Simulation summary

formula & symmetry & system & functional & mean surface energy [J/m²] & mean tensile surface stress averaged over directions [N/m] \\
\hline
TbMn$_{4}$Al$_{8}$ & #139 & (100) surface, outermost layer TbAl$_{4}$, subsurface Al and, on the other side, outermost layer Al, subsurface Al and 4 Mn & r2SCAN & 1.55 & 0.3 \\
Y2PdAl8 & P4/mmm & (001) surface, ending in 2 Al over Pd and, on the other side, ending in Al over Y & r2SCAN & 1.28 & 1.9 \\
La$_{4}$Ge$_{3}$ & #220 & (211) surface, outermost layer La, subsurface La and Ge and, on the other side, outermost layer La, subsurface Ge & r2SCAN & 0.98 & 0.7 \\